Computed values

CuPt-ordered GaInSb2 by r2SCAN → unit cell volume (hexagonal axes) 381.6 Å³, number of formula units Z 3, volume per atom 31.80 Å³
Sn2PbCaO6 in Amm2 by PBEsol → unit cell volume (Z = 2) 263.0 Å³